| crystal | symmetry | theory | result |
|---|---|---|---|
| ordered InTe₀.₅S₀.₅ | R3̄m, rhombohedral | DFT-PBE | cell volume (hexagonal axes) 323.0 Å³; number of atoms in the cell 12 |
| Ga3Al2InN6 | P31m | r2SCAN+rVV10 | conventional cell volume 138.7 Å³; number of atoms in the cell 12 |
| LiCaTiH₆ | F4̄3m, cubic | DFT-PBE | conventional cell volume 415.8 Å³; number of atoms in the cell 36 |
| Cs3Ir2H9 | R-3c | DFT (r2SCAN) | conventional cell volume (hexagonal axes) 1577 Å³; number of atoms in the cell 84 |
| PbAl₂ZrO₆ | P4/mmm, tetragonal | AM05 | conventional cell volume (Z = 1) 101.0 Å³ |
| MoO₂Se | P4/mmm, tetragonal | PET-OMat-S (machine-learned potential) | unit-cell volume (4 atoms) 73.17 Å³; volume per atom 18.29 Å³ |
| MnAl₂ | Pnma, orthorhombic | DFT (r2SCAN) | volume of the unit cell (12 atoms) 170.0 Å³ |
| BP (boron phosphide) | P6₃/mmc, hexagonal | WC | cell volume 40.79 Å³; number of atoms in the cell 4 |
| Tm₃Au₃Sb₄ | I4̄3d, cubic | DFT (r2SCAN) | cell volume (40 atoms) 944.8 Å³ |
| NiAgCu₂ | P4/mmm, tetragonal | DFT-PBEsol | volume of the conventional unit cell 49.58 Å³; number of formula units Z 1; volume per atom 12.40 Å³ |
| β-SrBr2 | Fm-3m | DFT (r2SCAN) | cell volume 405.8 Å³; number of formula units Z 4 |
| cubic perovskite STO | - | DFT-PBE | volume of the unit cell 61.28 Å³; number of formula units Z 1 |
| BaSCl | C2/m, monoclinic | DFT (LDA) | cell volume 321.9 Å³; number of atoms in the cell 12 |
| TiWSi₄ | Amm2, orthorhombic | PET-MAD-S 1.6 (machine-learned potential) | conventional cell volume (Z = 2) 165.1 Å³; volume per atom 13.75 Å³ |
| Fe5Si7 | I4mm | DFT-PBEsol | conventional cell volume (24 atoms) 296.6 Å³; volume per atom 12.36 Å³ |
| Ba₂Mg₃AgBi₄ | P4̄m2, tetragonal | r2SCAN+rVV10 | unit cell volume 308.9 Å³; number of formula units Z 1; volume per atom 30.89 Å³ |